Simulation summary

C$_{8}$H$_{5}$ClAs$_{4}$ (space group P$\bar{1}$)
functional: r2SCAN+D3(BJ)
unit cell volume (36 atoms): 539.1 Å³

hafnium sulfide (Hf$_{2}$S) (space group P6$_{3}$/mmc)
functional: LDA
cell volume V: 110.5 Å³
number of formula units Z: 2

intermetallic Ru$_{4}$NiPdAl$_{4}$ (space group Amm2)
functional: PBEsol
unit cell volume (20 atoms): 263.1 Å³

intermetallic Ta$_{11}$Nb (space group Cmmm)
functional: r2SCAN
unit cell volume (24 atoms): 433.4 Å³
volume per atom: 18.06 Å³

LaOS (space group C2/m)
functional: r2SCAN
conventional cell volume (12 atoms): 234.6 Å³

intermetallic MnRhBi (space group F$\bar{4}$3m)
functional: r2SCAN+rVV10
cell volume (Z = 4): 241.4 Å³

Ca3Al2Si3O12 (space group Ia-3d)
functional: r2SCAN0
cell volume V: 1637 Å³
number of atoms in the cell: 160

monoclinic ScOF (space group P21/c)
functional: PBEsol
volume of the conventional unit cell: 135.6 Å³
number of formula units Z: 4

WNbS$_{2}$Se$_{2}$ (space group Cm)
functional: rVV10
volume of the unit cell: 246.8 Å³
number of formula units Z: 2

magnesium indium bromide (MgInBr$_{3}$) (space group R$\bar{3}$)
functional: optB86b-vdW
cell volume V (hexagonal axes, Z = 6): 952.5 Å³

Sb$_{3}$B$_{5}$N$_{8}$ (space group P3m1)
functional: PBE+D3(BJ)
unit cell volume: 185.9 Å³
number of atoms in the cell: 16
volume per atom: 11.62 Å³

CsCl-type HfRu
functional: LAK
unit cell volume: 34.77 Å³
number of atoms in the cell: 2

Ca$_{2}$GeO$_{4}$ (space group Fddd)
functional: r2SCAN
conventional cell volume: 780.3 Å³
number of atoms in the cell: 56
volume per atom: 13.93 Å³

magnesium vanadium oxide (Mg$_{4}$VO$_{5}$) (space group C2/m)
functional: HSE06
unit cell volume (Z = 2): 188.4 Å³

KHTa2O6 (space group R3)
functional: PBE
unit cell volume (hexagonal axes, Z = 3): 446.2 Å³

Au3Ag (space group Fmmm)
functional: mBEEF
conventional cell volume (16 atoms): 272.4 Å³

Mg3TeSe2 (space group Cmc21)
functional: r2SCAN+rVV10
unit cell volume (Z = 4): 679.0 Å³
volume per atom: 28.29 Å³

C3H18N9O8Ta (space group Pc)
functional: r2SCAN+rVV10
conventional cell volume (78 atoms): 745.7 Å³

strontium tin sulfide (SrSn$_{3}$S$_{4}$) (space group R3m)
functional: r2SCAN+rVV10
unit cell volume (hexagonal axes): 635.3 Å³
number of atoms in the cell: 24

Sn$_{3}$Ge$_{19}$Si$_{4}$ (space group R3)
functional: r2SCAN+rVV10
volume of the unit cell (hexagonal axes): 1817 Å³
number of atoms in the cell: 78

hafnium niobium cobalt silicide (HfNbCoSi$_{2}$) (space group I$\bar{4}$m2)
functional: r2SCAN
unit cell volume (Z = 2): 155.2 Å³

SrAuS2 (space group R-3m)
functional: PBEsol
remark: doubtful: the cell's symmetry or starting geometry may have kept it from a lower structure
cell volume (hexagonal axes, Z = 3): 389.4 Å³
volume per atom: 32.45 Å³

intermetallic Mg$_{6}$Pt$_{8}$ZnCd (space group Cmmm)
functional: r2SCAN
unit cell volume: 495.9 Å³
number of formula units Z: 2

bismuth aluminum oxide (BiAlO$_{3}$) (space group P3m1)
functional: r2SCAN+rVV10
unit cell volume: 65.40 Å³
number of atoms in the cell: 5

ScWB2 (space group Amm2)
functional: LDA
unit cell volume: 87.39 Å³
number of atoms in the cell: 8
volume per atom: 10.92 Å³

intermetallic Zr$_{2}$Cu$_{4}$ZnAl (space group P$\bar{3}$m1)
functional: BEEF-vdW
unit cell volume (8 atoms): 126.1 Å³
volume per atom: 15.76 Å³

Eu$_{2}$H$_{3}$Br (space group P$\bar{3}$m1)
functional: PBEsol
conventional cell volume (6 atoms): 93.65 Å³
volume per atom: 15.61 Å³

sodium strontium tin oxide (Na$_{2}$SrSnO$_{4}$) (space group P$\bar{6}$m2)
functional: MACE-MPA-0 (machine-learned potential)
volume of the conventional unit cell: 132.9 Å³
number of atoms in the cell: 8
volume per atom: 16.61 Å³

GeSiO$_{4}$ (space group F$\bar{4}$3m)
functional: PBE+U
unit-cell volume: 461.8 Å³
number of formula units Z: 4
volume per atom: 19.24 Å³

Sn$_{3}$S$_{2}$Se (space group Immm)
functional: PBEsol
cell volume: 294.2 Å³
number of atoms in the cell: 12

cesium sodium iodide (Cs$_{2}$NaI) (space group R$\bar{3}$m)
functional: r2SCAN
unit cell volume (hexagonal axes): 853.6 Å³
number of atoms in the cell: 12

B$_{4}$Al$_{3}$Sb$_{4}$As$_{3}$ (space group R3m)
functional: MACE-MPA-0 (machine-learned potential)
unit cell volume (hexagonal axes, Z = 3): 865.4 Å³
volume per atom: 20.60 Å³